First-principles data

At the HSE06 with spin–orbit coupling level, free carriers (electrons) in MgSnO3 (R3c, no. 161) shows a S (900 K, doping 1e+18 cm⁻³) of -492 uV/K, a S (900 K, doping 1e+19 cm⁻³) of -296 uV/K and a S (900 K, doping 1e+20 cm⁻³) of -124 uV/K. At the r2SCAN with spin–orbit coupling level, C8H9N3O (P-1, no. 2) shows a valence-band spin-splitting energy of 0.00 meV, a k-linear spin-splitting coefficient of the valence band of 0.00 eV Å, a conduction-electron spin splitting of 0.00 meV and a spin-splitting coefficient αCB of 0.00 eV Å. According to r²SCAN, CaHfIrO6 (P-31c, no. 163) has an E_form of -2.3 eV per atom. At the r2SCAN+rVV10 level, SnI3Cl (P21, no. 4) shows an E_hull of 24 meV/atom, an atomization energy per atom of 2.40 eV per atom, a ρ_calc of 4.08 g/cc and an E_form (SOC) of -0.570 eV per atom.